DFT results

Calculations on In3Zr5 [Cmmm, orthorhombic] with rSCAN (remark: doubtful: it includes the strain energy of another functional's geometry) yield a formation energy from the elements of -0.32 eV atom⁻¹.

Calculations on Nb2Se9 [P-1, triclinic] with r2SCAN+rVV10 yield a maximum phonon frequency of 328 cm-1, an average phonon frequency of 165 cm-1, a first-moment Debye temperature of 316 K, a widest phononic band gap of 52 cm-1, a ZPE of 30.7 meV/atom and a constant-volume specific heat capacity at 298 K of 0.287 J/(g K).

Calculations on SnInAl3O8 [Cm, monoclinic] with DFT (PBEsol) yield an incompressibility of 154 GPa.

With r2SCAN+U, we obtain for Rb6NpO6 [R-3] a spontaneous magnetization of 0.042 T.

With DFT (r2SCAN), we obtain for O 1s core electrons in γ-TeO2 [P212121, orthorhombic] (reference: IrO2, in space group 136) a BE relative to the VBM of 528.71 eV, a core-level shift (CLS) of -1.29 eV, an initial-state contribution to the core-level shift of -2.61 eV and a BE shift due to core-hole screening of 1.32 eV.

Calculations on VGaO3 [P21/m, monoclinic] with hybrid DFT (HSE06) yield a max abs(m) in V atomic spheres of 1.56 Bohr magnetons.

With DFT (r2SCAN), we obtain for Os2AcTl3O9 [P-3m1, trigonal] a density of states at the Fermi level of 0.42 per eV per atom.

With r2SCAN+rVV10, we obtain for La4N2Se3 [C2/m] an elastic constant C44 of 27.6 GPa, an elastic constant C55 of 16.2 GPa, an elastic constant C66 of 37.8 GPa, an elastic constant C15 of 13.5 GPa, an elastic constant C25 of 14.9 GPa and an elastic constant C35 of 17.8 GPa.

Calculations on Cl on the O site in Ga2CaO4 [P21/c, monoclinic] (4e site at (0.03, 0.53, 0.82), most favorable growth conditions for the defect) with r2SCAN with HSE06 band edges yield an E_form (EF at midgap) of 0.75 eV.

Calculations on Al2AuCuO4 [P-6m2, hexagonal] (1/1 SL) with PET-OMat-S (machine-learned potential) yield a Debye temperature from elastic constants of 486.3 K.

With hybrid DFT (HSE06), we obtain for NiAg2PO4 [Pmn21, orthorhombic] a max abs(m) in Ni atomic spheres of 1.65 Bohr magnetons.

With r2SCAN+rVV10, we obtain for RuCs2Cl5F [I4mm, tetragonal] a separation of the two highest valence bands in the VBM spin channel of 0.55 eV.

Calculations on FeK4P2S8 [P-1, triclinic] with r2SCAN+rVV10 yield an electron mass in a direction 25° away from the perpendicular to the b–c plane of 1.8 m0, an electron effective mass along an axis tilted 7 degrees from [101] of 5.0 m0 and an effective electron mass at 2° to the b* axis of 20 m0.

With hybrid DFT (HSE06), we obtain for Li4MnBr6F [F-43m] a calculated bandgap of 0.00 eV.

With DFT (r2SCAN), we obtain for Cr2Rh6Ir [C2/m] a magnetic moment at the Cr site of 2.66 Bohr magnetons and a magnetic moment at the Ir site of -0.40 Bohr magnetons.

Calculations on PuNa3O4 [Cmmm, orthorhombic] with DFT (r2SCAN) yield an electron density-of-states effective mass of 12 m0, a NC (300 K) of 1e+21 cm⁻³, a ΔE to next CB (same spin) of 0.12 eV, a hole effective mass mp* of 8.9 m0, a hole DOS effective mass of 16 m0 and a Nv at 300 K of 1.7e+21 cm⁻³.

With r2SCAN+rVV10, we obtain for BeNaRbI4 [P21/m, monoclinic] a formation energy from the elements of -1.19 eV atom⁻¹.

With r2SCAN+U, we obtain for NiDy2BaO5 [Immm, orthorhombic] a highest spin magnetic moment μ_spin in any atom-centred sphere with 4f moments left out of 1.60 Bohr magnetons.

With r2SCAN with HSE06 band edges, we obtain for Si on Sb's site in Ba2NdSbO6 [R-3] (in the growth that favours it most) (remark: further charges may be stable) an E_form (EF at midgap) of 2.11 eV.

With DFT (r2SCAN), we obtain for amorphous W52Ta26Si15P7 (remark: a learned potential made the glass) a volumetric mass density of 15.424 g cm⁻³, a mean coordination number of 12.3, an average distance between bonded atoms of 2.849 angstrom and a formation energy E_f of 0.022 eV atom⁻¹.

With r2SCAN with HSE06 band edges, we obtain for La on Ba's site in Ba2SrWO6 [C2/m] (remark: further charges may be stable) a number of unpaired electrons in the +1 charge state of 0.00 and a number of unpaired electrons in the 0 charge state of 1.

With r2SCAN+rVV10 shifted to the HSE06 gap, we obtain for C16H18OS [P-1, triclinic] a direct-transition absorption onset at α = 1 × 10⁴ cm⁻¹ of 4.87 eV, a calculated absorption onset energy minus bandgap of 0.05 eV, a direct-transition absorption onset at α = 10 × 10⁴ cm⁻¹ of 5.35 eV, a direct contribution to the absorption coefficient at 589 nm of 0.00 per μm and an ideal solar cell efficiency η (thickness L = 0.5 μm, direct absorption) of 0.0 %.

Calculations on Zn2NI [Pnma, orthorhombic] with the Wannier-Mott model (on r2SCAN's masses and permittivity) (remark: by the Wannier-Mott model) yield a calculated electron–hole binding energy counted in the optical gap E_opt of 0.06 eV.

Calculations on a neutral missing Pt atom in PtRbSi [Pnma, orthorhombic] (Pt-rich regime) with DFT (r2SCAN) yield a defect formation energy of 2.15 eV.